According to r2SCAN with spin–orbit coupling, valence-band holes in stannite Cu2MgSnS4 (remark: The undoped crystal's own electrons and holes change the coefficient by 10 μV/K or more up to 10¹⁸ per cm³ at 600 K and up to 10¹⁹ at 900 K, and the second set's often at heavier doping and lower temperature too. Those values, of which some even have their sign reversed, hang on the gap, and on giving electrons and holes the same relaxation time. r2SCAN usually makes a gap too narrow. HSE06 gives these bands a gap of 1.47 eV) has a highest power factor over relaxation time (300 K) of 16 ×10¹⁰ W/(m K² s), a highest power factor over relaxation time (600 K) of 47 ×10¹⁰ W/(m K² s) and a highest power factor over relaxation time (900 K) of 71 ×10¹⁰ W/(m K² s).
At the r2SCAN meta-GGA level, V4NiGa [Cmmm] shows an elastic constant (C44) of 99.3 GPa, an elastic constant (C55) of 66.6 GPa and an elastic constant (C66) of 85.6 GPa.
At the r2SCAN meta-GGA level, Zr3TiAl8 [R3m] shows a resistivity times mean free path along worst axis of 65.9 ×10⁻¹⁶ Ω m².
According to r2SCAN with HSE06 band edges, interstitial H in Mg2HgS3 [Fdd2] (in the growth that favours it most) has a formation energy with Fermi level at valence band top (charge +1) of -0.38 eV and a formation energy with Fermi level at valence band top (charge -1) of 4.27 eV.
At the r2SCAN meta-GGA level, LaCu2Al4Si [Pmm2] shows an electrons per atom (filled shells, La 5d) of 2.4, a band centre from the Fermi level (filled shells, La 5d) of -2.53 eV, an electrons per atom (filled shells, La 4f) of 0.2, a band centre from the Fermi level (filled shells, La 4f) of -1.72 eV, an electrons per atom (filled shells, Cu 3d) of 9.7 and a band centre from the Fermi level (filled shells, Cu 3d) of -4.09 eV.
According to r2SCAN meta-GGA, ScZnGa [P-6m2] has an absorption of a small sphere in water (400 to 700 nm) of 16 μm²/μm³ and an absorption of a small sphere in water (700 to 1350 nm) of 6.4 μm²/μm³.
At the r2SCAN meta-GGA level, L12 PuAl3 shows a permittivity at 633 nm (ε1) of 2.9 and a permittivity at 633 nm (ε2) of 23.
According to r2SCAN meta-GGA, Ba2(TeO2)(TeO3) [Pm] has a bulk over shear modulus of 2.43, a longitudinal sound speed of 3.58 km/s, a transverse sound speed of 1.85 km/s, a mean sound speed of 2.07 km/s, a Debye temperature of 224 K and a minimum lattice thermal conductivity of 0.54 W/(m K).
According to r2SCAN meta-GGA, Ba2CaAl [Imm2] has a resistivity times mean free path along worst axis of 80.7 ×10⁻¹⁶ Ω m² and a spin polarisation of current of 0.0 %.
At the r2SCAN with spin–orbit coupling level, MgHgS2 [R3m] (remark: The undoped crystal's own electrons and holes change the coefficient by 10 μV/K or more up to 10¹⁸ per cm³ at 900 K, and the second set's often at heavier doping and lower temperature too. Those values hang on the gap, and on giving electrons and holes the same relaxation time. r2SCAN usually makes a gap too narrow. HSE06 gives these bands a gap of 1.68 eV) shows a undoped conductivity over relaxation time (600 K) of 0.00013 ×10¹⁸ per Ω m s and a undoped conductivity over relaxation time (900 K) of 0.0083 ×10¹⁸ per Ω m s.
At the vdW-DF2 level, Ba2Au [P-3m1] shows an elastic constant C13 of 8.08 GPa, an elastic constant C33 of 18.22 GPa, an elastic constant C44 of 4.95 GPa, a Poisson's ratio (Hill average) of 0.300, a longitudinal speed of sound in a polycrystal of 2.030 km/s and a transverse speed of sound in a polycrystal of 1.085 km/s.
At the r2SCAN meta-GGA level, Sc8NSe4S3 [R-3m] shows a resistivity times mean free path along worst axis of 40.6 ×10⁻¹⁶ Ω m².
According to r2SCAN+rVV10, GeS2 [Cc] has a shear modulus of 11 GPa and a Young's modulus of 27 GPa. In the lab, GeS2 (amorphous) shows a shear modulus of 8.9 GPa and a Young's modulus of 20 GPa.
At the r2SCAN meta-GGA level, ZrPdAs [Pmmn] shows a permittivity at 633 nm (ε1) of 7.8 and a permittivity at 633 nm (ε2) of 18.
At the r2SCAN+rVV10 level, LiCmPo2 [R-3m] shows an energy above hull of 0.0 meV/atom, a cohesive energy of 3.82 eV/atom, a density of 8.85 g/cm³, a net moment of 0.00 μB per formula unit and a formation energy with spin-orbit coupling of -1.049 eV/atom.
At the r2SCAN meta-GGA level, γ′-Ni3Al [Pm-3m] shows a density of 7.69 g/cm³, an energy above competing phases of -34 meV/atom, a cohesive energy of 4.81 eV/atom and a states at Fermi level of 0.51 per eV per atom. Experimentally, it has a density of 7.5 g/cm³ and a cohesive energy of 4.62 eV per atom (L1_2).
At the r2SCAN+rVV10 level, C11H12Br2N2Pd [P-1] shows an electrons per atom (filled shells, C 2p) of 2.7, a band centre from the valence band top (filled shells, C 2p) of -5.44 eV, an electrons per atom (filled shells, Br 4p) of 5.5 and a band centre from the valence band top (filled shells, Br 4p) of -1.57 eV.
At the r2SCAN meta-GGA level, Sc2RuRh [Fm-3m] shows a root-mean-square Fermi velocity of 7.61 10⁵ m/s, a plasma frequency along a of 6.46 eV, a plasma frequency along b of 6.46 eV and a plasma frequency along c of 6.46 eV.
According to HSE06, of the electrons alone, at long wavelengths, Zr3SiO8 [I-42m] has a birefringence of 0.059 and a refractive index of 2.085.
According to DFT (PBEsol), UFe5Si3 [P4/mmm] (remark: doubtful) has a formation energy of -0.49 eV per atom.
According to r2SCAN meta-GGA, NdNi2Ge2 [I4/mmm] has an electrons per atom (filled shells, Nd 5d) of 2.3, a band centre from the Fermi level (filled shells, Nd 5d) of -2.62 eV, an electrons per atom (filled shells, Ni 3d) of 8.9, a band centre from the Fermi level (filled shells, Ni 3d) of -1.96 eV, an electrons per atom (filled shells, Ge 4s) of 1.4 and a band centre from the Fermi level (filled shells, Ge 4s) of -9.16 eV.
At the r2SCAN meta-GGA level, La5MgIn6 [Immm] shows an elastic constant (C44) of 34.8 GPa, an elastic constant (C55) of 5.1 GPa and an elastic constant (C66) of 36.5 GPa.
At the r2SCAN meta-GGA level, the 119Sn Mössbauer spectrum of Pd3AuSn [Cmcm] shows an isomer shift against CaSnO3 or SnO2 (Sn) of 1.72 mm/s, a quadrupole splitting (Sn) of 0.83 mm/s, a field gradient Vzz (Sn) of -9.45 ×10²¹ V/m² and a field gradient's asymmetry (Sn) of 0.62.
At the r2SCAN meta-GGA level, AgCrSnSe4 [Imma] (at 300 K) shows a median free path (heat carriers) of 83 nm, a median speed (heat carriers) of 1.9 km/s and a median lifetime (heat carriers) of 34 ps.
At the r2SCAN meta-GGA level, Mg4Cu3 [P6/mmm] shows an electrons per atom (filled shells, Cu 3d) of 9.8 and a band centre from the Fermi level (filled shells, Cu 3d) of -2.92 eV.
According to revM11, Os2As2TeSe [P-1] has a theoretical band gap of 6.38 eV.
At the HSE06 hybrid DFT level, Si on Ga's site in CuGaSeS [I212121] shows a transition level above valence band (+1/0) of 1.72 eV and a transition level below conduction band (+1/0) of 0.02 eV.
According to HSE06 hybrid DFT, LuCuSn [P63/mmc] has a theoretical band gap of 0.00 eV.
According to r2SCAN+rVV10, Pbam Ru5Si3(100) on R-3c Al2O3(0001) (remark: this method failed a lab check: work of separation) has a work of separation of 1.95 J/m².
At the r2SCAN+rVV10 level, C15H6BrF4N [P-1] shows a hole mass (at 18° from c) of 1.3 m_e, a hole mass (at 22° from b) of 7.1 m_e and a hole mass (at 14° from the normal to the bc plane) of 42 m_e.
At the DFT-LDA level, Sc2Rh4Au2B [I4/mmm] (remark: doubtful: it includes the strain energy of another functional's geometry) shows a formation energy of -0.72 eV per atom.
At the r2SCAN+rVV10 level, C6H10GdN3O11P2 [C2/c] shows a field gradient Vzz (Gd) of 6.47 ×10²¹ V/m², a field gradient's asymmetry (Gd) of 0.97, a quadrupole coupling size (Gd) of 199 MHz, a highest NQR line (Gd) of 114 MHz, a field gradient Vzz (P) of 3.95 ×10²¹ V/m² and a field gradient's asymmetry (P) of 0.25.